DFT results

r2SCAN+D3(BJ) gives Sb₄S₅ [P2₁, monoclinic] an average distance from the Sb site to its first coordination shell of 2.607 Å.